Q: What does r2SCAN+rVV10 give for CsTaTeO6 (P312, no. 149)?
A: The hole effective mass (harmonic mean over directions) is 1.772 m₀.

Q: What does LAK give for AgCrP2S6 (P2/c) (remark: not the ground state)?
A: The max. atomic spin moment m_s is 3.018 μ_B.

Q: What does r2SCAN meta-GGA give for K7Cu3O8 (P-1)?
A: The electron effective mass for density of states calculations is 12 m₀, the effective density of states for electrons at T = 300 K is 1e+21 cm^-3, the E_CB2 − E_CB1 is 0.03 eV, the effective mass of holes is 17 m₀, the m_h* (DOS) is 13 m₀ and the effective valence band density of states (300 K) is 1.2e+21 cm^-3.

Q: What does r2SCAN+rVV10 shifted to the HSE06 gap give for C8H6N2S6 (P21/c, no. 14)?
A: The calculated offset of the absorption onset above the band gap is 0.27 eV, the photon energy at which the direct absorption coefficient reaches 10 μm⁻¹ is 1.70 eV and the η_max of an ideal 0.5 μm thick solar cell (direct transitions only) is 24.4 %.

Task: estimate the r2SCAN+rVV10 result for amorphous HfO2-SiO2-Lu2O3-Al2O3 (molar ratio 57.8:26.6:8.1:7.5) (remark: a learned potential made the glass).
Answer: volumetric mass density 7.044 g/cm^3, modulus of elasticity 120.788 GPa, mean cation coordination number 5.483, mean bond distance 2.003 angstrom and formation energy -3.481 eV/atom

Task: estimate the r2SCAN meta-GGA result for LaNi4Zn (Cmmm).
Answer: calculated E_g 0.00 eV

Q: What does GGA-PBEsol give for BaSr3O4 (Pm-3m) (-1% biaxial strain in the (001) plane)?
A: The calculated E_g is 2.20 eV.

Task: estimate the r2SCAN meta-GGA result for BaCa2Ag9 (R-3m, no. 166).
Answer: L* 91, CIELAB a* (+ red, − green) -1, b* coordinate in CIELAB colour space 8 and C* 8

Q: What does r2SCAN meta-GGA give for Pd2Pt2P (Ccc2)?
A: The Fermi-level DOS projected onto Pd 4d orbitals (per eV per Pd atom) is 0.43, the Fermi-level DOS projected onto Pt 5d orbitals (per eV per Pt atom) is 0.53 and the Fermi-level DOS projected onto P 3p orbitals (per eV per P atom) is 0.38.

Q: What does SevenNet-0 (machine-learned potential) give for KNbS3 (Amm2, no. 38) (remark: doubtful: it relaxed to a cell whose proportions differ from the given one's by over 8%; without LO-TO splitting)?
A: The ω_max(Γ) is 484 1/cm.

Q: What does r2SCAN meta-GGA give for CuAuF5 (P-1)?
A: The number of electrons in occupied 3d states per Cu atom is 9.1, the centroid of the occupied Cu 3d PDOS (E_VBM = 0) is -2.08 eV, the number of electrons in occupied 5d states per Au atom is 8.7, the centroid of the occupied Au 5d PDOS (E_VBM = 0) is -3.77 eV, the number of electrons in occupied 2p states per F atom is 5.6 and the centroid of the occupied F 2p PDOS (E_VBM = 0) is -4.10 eV.

Task: estimate the r2SCAN+rVV10 result for tetragonal HfO2(001)/orthorhombic SrBi2Ta2O9(100).
Answer: shortest interfacial contact distance 2.12 angstrom

Task: estimate the r2SCAN meta-GGA result for InGa2Al3Sb6 (P3m1) (-2% biaxial strain in the (11-20) plane).
Answer: lowest q = 0 optical phonon frequency ν_opt (minus sign if imaginary) 28.36 1/cm

Q: What does r2SCAN meta-GGA give for YBiO2S (P3m1, no. 156)?
A: The average energy of the polar longitudinal-optic modes is 51 meV.

Task: estimate the vdW-DF-C09 result for a neutral Ga vacancy (next to 1 In and 3 Se) in InGaSeTe (R3m, no. 160) (32-atom supercell, elemental reference states) (remark: doubtful: it includes the strain energy of another functional's geometry).
Answer: energy of formation 2.00 eV

Task: estimate the r2SCAN+rVV10 with HSE06 band edges result for an interstitial H atom in V2O5 (C2/m, no. 12).
Answer: zero-phonon line energy E_ZPL for capture of a hole by the defect with charge 0 2.35 eV, relaxation energy E_rel (hole capture, initial charge 0) 0.32 eV, vertical emission energy for radiative hole capture by the 0 state 2.02 eV and PL band width W(300 K) for hole capture by the 0 state 0.31 eV

Q: What does r2SCAN meta-GGA give for MgIr2Al2 (P4/mbm)?
A: The interband contribution to ε_2 at 3 eV is 6.1 and the interband contribution to ε_2 at 5 eV is 9.0.

Q: What does r2SCAN meta-GGA give for the (132) CrRh6Ga5 surface (Cmmm, no. 65)?
A: The surface energy per unit area is 1.61 J m⁻².

Task: estimate the HSE06 hybrid DFT result for PtAl7 (C2/m, no. 12) (remark: doubtful: it includes the strain energy of another functional's geometry).
Answer: E_f -0.29 eV/atom

Task: estimate the r2SCAN+rVV10 result for Nb2Pb2Te (P4/nmm, no. 129).
Answer: magnetization M 0.00 μB/atom

Q: What does r2SCAN+rVV10 give for C26H39Cl2N2O4Y (C2)?
A: The compression modulus is 12 GPa.

Q: What does r2SCAN meta-GGA give for Bi4MgO9 (P2/c)?
A: The stiffness matrix element C11 is 122 GPa, the stiffness matrix element C12 is 65.1 GPa, the stiffness matrix element C13 is 91.1 GPa, the stiffness matrix element C22 is 154 GPa, the stiffness matrix element C23 is 62.4 GPa and the stiffness matrix element C33 is 134 GPa.

Q: What does r2SCAN+rVV10 give for Rb2AsCl5 (I4mm, no. 107)?
A: The hole effective mass m_h* in the (001) plane is 1.6 m₀.

Q: What does PET-OMAD-S (machine-learned potential) give for Pb3Se2Te (P2/m, no. 10)?
A: The E_f is -0.46 eV/atom.

Task: estimate the r2SCAN meta-GGA result for VFe4Co (P4/mmm, no. 123).
Answer: E_f -0.13 eV/atom

Task: estimate the v2-sregTM result for B2 RuAl (Pm-3m, no. 221).
Answer: index of refraction at 193 nm 2.762 and k at 193 nm 0.973

Task: estimate the r2SCAN+rVV10 result for VS4I (P-1).
Answer: E_f -0.53 eV/atom

Q: What does HSE06 hybrid DFT give for CuCoFeF6 (P42nm, no. 102)?
A: The magnitude of the largest Fe magnetic moment within atomic spheres is 3.46 μ_B, the magnitude of the largest Co magnetic moment within atomic spheres is 2.62 μ_B and the magnitude of the largest Cu magnetic moment within atomic spheres is 0.82 μ_B.

Q: What does r2SCAN meta-GGA give for B19 TiAu (biaxially strained by -2% in the (100) plane)?
A: The magnetization M is 0.55 μB/atom.

Q: What does HSE06 hybrid DFT give for sarrabusite (Pb5Cu(SeO3)4Cl4)?
A: The calculated E_g is 3.29 eV.

Q: What does r2SCAN+rVV10 give for Cs3Ac2NpTe6 (C2/m, no. 12)?
A: The magnetic moment on the neptunium atom is 3.87 μ_B.

Task: estimate the PET-OMat-S+D3(BJ) (machine-learned potential) result for Ti3TaNb2W3Al3 (Imm2).
Answer: lowest q = 0 optical phonon frequency ν_opt (minus sign if imaginary) 74.15 1/cm